First-principles data

Calculations on rhombohedral PdAu₂ (10-11) (space group #166) (3.7-Å-thick slab) with r²SCAN+SOC yield a density of states within about 0.2 eV of the Fermi energy of 0.641 states/eV per atom.